| formula | space group | system | method | remark | result | measured |
|---|---|---|---|---|---|---|
| calcium copper gold phosphide Ca₂CuAuP₂ | No. 187 | - | HSE | - | computed band gap 0.06 eV | - |
| ScMoO4 | Pbcn | - | r2SCAN+U | - | volume 11.5 Å³ per atom | - |
| rubidium praseodymium tungsten oxide RbPrW₂O₈ | No. 15 | - | r²SCAN | 4f levels left out | computed least direct gap 4.26 eV; computed band gap with spin-orbit coupling 4.21 eV; computed least direct gap with spin-orbit coupling 4.21 eV | - |
| (Al₂O₃)₀.₅₃₈(SrO)₀.₄₆₂ glass | - | - | r2SCAN+rVV10 | a learned potential made the glass | harmonic heat capacity (500 K) 0.753 J/(g K); harmonic heat capacity (600 K) 0.786 J/(g K) | - |
| intermetallic MgTiCu₄ | No. 216 | - | GGA-PBEsol | - | formation energy -0.07 eV per atom | - |
| CdZnGeSe₄ | No. 82 | +2.4% [100] uniaxial strain, lateral dimensions fixed | DD-RSH-CAM | - | computed band gap 2.09 eV | - |
| lanthanum tantalum oxide LaTa₄O₁₂ | No. 229 | - | r2SCAN, with independent particles | - | film's extinction coefficient k at 248 nm 0.91; film's refractive index n at 248 nm 2.50 | - |
| calcium hafnium zirconium nitride Ca₃HfZr₂N₆ | No. 12 | electron transport | HSE06+SOC | - | highest power factor over relaxation time (300 K) 10 ×10¹⁰ W/(m K² s); highest power factor over relaxation time (600 K) 28 ×10¹⁰ W/(m K² s); highest power factor over relaxation time (900 K) 51 ×10¹⁰ W/(m K² s) | - |
| sodium nickel oxide NaNi₄O₈ | No. 12 | - | r2SCAN, from the Fermi surface | - | mean plasma frequency 1.40 eV | - |
| P213 FeSi(110) on Pn-3m Cu2O(110) | - | - | r2SCAN+rVV10 | - | shortest distance across 1.71 Å | - |
| intermetallic CaLaMgGa | No. 216 | - | r²SCAN | - | nearest neighbours (Ca–Ga) 3.31 Å; nearest neighbours (Ca–Mg) 3.31 Å; nearest neighbours (La–Mg) 3.31 Å | - |
| intermetallic MoCo₃Ni₃ | No. 194 | - | r²SCAN | - | largest atomic moment 2.16 μB; magnetisation 0.95 T; size of the spin polarisation at Fermi level 4 %; lead of parallel spins over the best other order 10 meV per magnetic atom | - |
| Al₃As₂Sb | No. 119 | (110) biaxial strain, ε = +2.25% | PET-OMat-S+D3(BJ) (machine-learned potential) | - | volume 25.3 Å³ per atom | - |
| platinum pernitride (PtN₂) | No. 205 | - | r²SCAN | - | formation energy 0.35 eV per atom | - |
| intermetallic Pd₂ZrGa | No. 225 | neutral V_Ga, Ga-rich | r²SCAN | Another defect let the crystal relax to a form that is 8 meV per atom lower, so the crystal may be unstable, though in a metal so small a gain may come from the sampling of k-points | unrelaxed formation energy 2.34 eV; change of net moment 0.0 μB | - |
| intermetallic RhPd₃Pt₄ | No. 139 | - | r²SCAN | - | Curie temperature 223 K; mean field temperature 318 K; Curie Weiss temperature 262 K; magnon bandwidth 705 meV | - |
| KNaLaNbO₅ | No. 129 | - | HSE12s | - | computed widest gap near the Fermi level 5.294 eV; computed gap between filled and empty levels 5.294 eV | - |
| sodium chromium vanadium telluride Na₃Cr₂VTe₆ | No. 12 | - | r2SCAN+rVV10 | - | site moments (Cr) 3.22 μB; site moments (V) 2.28 μB | - |
| Tb3Fe5O12 | Ia-3d | - | rVV10 | 4f moments left out | magnetic moment 0.25 μB per atom | saturation moment per atom 0.91 μB (garnet, saturation moment at 0 K) |
| double perovskite Sr₂YSbO₆ | - | Si_Sb | r2SCAN with HSE06 band edges | further charges may be stable | zero phonon line (electron capture at charge 0) 4.12 eV; relaxation energy (electron capture at charge 0) 1.29 eV; mean phonon energy (electron capture at charge 0) 62 meV; lower bound on the Huang Rhys factor (electron capture at charge 0) 20.7; classical barrier to nonradiative capture (electron capture at charge 0) 1.57 eV; emission peak if radiative (electron capture at charge 0) 2.84 eV | - |
| paramelaconite (Cu₄O₃) | - | uniaxial strain ε = -0.75% along [100] | r²SCAN | - | lattice constant c 9.880 Å; density 6.076 g/cm³; mean distance to the nearest neighbour 1.859 Å; shortest distance from Cu to its first shell of neighbours 1.826 Å; longest distance from Cu to its first shell of neighbours 1.980 Å; mean transverse strain 0.186 % | unstrained Cu4O3 (paramelaconite, I41/amd): a = 5.837, c = 9.932 Å; unstrained Cu4O3 (paramelaconite, tetragonal, I41/amd): density 6.04 g/cm³ |
| potassium magnesium fluoride K₂Mg₃F₈ | No. 12 | - | r²SCAN | - | electrons per atom (filled shells, K 3p) 6.0; band centre from the valence band top (filled shells, K 3p) -9.08 eV; electrons per atom (filled shells, F 2p) 5.8; band centre from the valence band top (filled shells, F 2p) -1.13 eV | - |
| intermetallic Mg₄Au₅Al | No. 123 | - | r²SCAN | - | electrons per atom (filled shells, Au 5d) 9.8; band centre from the Fermi level (filled shells, Au 5d) -5.28 eV; electrons per atom (filled shells, Al 3p) 2.6; band centre from the Fermi level (filled shells, Al 3p) -4.76 eV | - |
| hafnium cobalt palladium arsenide Hf₃Co₂Pd₂As₄ | No. 6 | - | r²SCAN | - | states at the Fermi level per eV per atom of its element (Hf 5d) 0.46; states at the Fermi level per eV per atom of its element (Co 3d) 1.00; states at the Fermi level per eV per atom of its element (Pd 4d) 0.18; states at the Fermi level per eV per atom of its element (As 4s) 0.013; states at the Fermi level per eV per atom of its element (As 4p) 0.17 | - |